Calculated properties

tetragonal Rh₂PtAl₃ (space group P4/mmm) was studied in DFT-r2SCAN, where its mean atomic volume equals 14 Å3/atom.
V3O2F6 (space group P-1) was studied in r2SCAN+U, where its magnetic moment equals 0.5 μB per atom.
Within r2SCAN with HSE06 band edges, C on P's site in BaGe2P2 (space group P42mc) is found to have a zero-phonon line energy E_ZPL for capture of an electron by the defect with charge 0 of 0.91 eV, a Franck–Condon shift for electron capture at charge 0 of 0.40 eV, a ⟨ħω⟩ (e⁻ capture, initial q = 0) of 20 meV, a Huang–Rhys factor S (lower bound, electron capture, q = 0) of 19.4, a configuration-coordinate crossing-point barrier for electron capture by the 0 charge state of 0.16 eV and an emission maximum assuming radiative electron capture by a center of charge 0 of 0.51 eV.
rhombohedral K₃NaOsO₆ (space group R3̄c) was studied in DFT-r2SCAN, where its valence-band separation Ev1 − Ev2 equals 0.00 eV.
Fe6CN (space group R-3) was studied in DFT-r2SCAN, where its ε2^inter(0.5 eV) equals 59, its ε2^inter(0.75 eV) equals 42, its ε2^inter(1 eV) equals 35, its ε2^inter(1.25 eV) equals 28, its ε2^inter(1.5 eV) equals 25 and its ε2^inter(2 eV) equals 24.
Within DFT-r2SCAN, orthorhombic ordered Cd₀.₅Zn₀.₅S (010) (space group Pmc2₁) (CdS-terminated, with Zn beneath) is found to have an outward displacement of the outermost S atoms relative to the slab centre of 0.17 Å and an outward displacement of the outermost Cd atoms relative to the slab centre of -0.54 Å.
Zn3Fe2Al4O12 (space group C2/m) was studied in r2SCAN+U, where its elastic stiffness C44 equals 118 GPa, its elastic stiffness C55 equals 100 GPa, its elastic stiffness C66 equals 76.3 GPa, its elastic stiffness C15 equals -10.3 GPa, its elastic stiffness C25 equals -20.4 GPa and its elastic stiffness C35 equals 39.9 GPa.
Within r2SCAN+rVV10 with HSE06 band edges, a film of BeSe (110) on CuInSe₂ (101) is found to have an Ev(film) - Ev(substrate) of -0.730 eV and an Ec(film) - Ec(substrate) of 1.86 eV.